At the HSE level, Pt5Pb (#65) shows a D(E) averaged from about 0.4 eV below to about 0.4 eV above EF of 0.598 states/eV per atom.

According to r²SCAN, ZrCu7Al5 (#5) has a D(E) averaged from about 0.4 eV below to about 0.4 eV above EF of 0.272 states/eV per atom.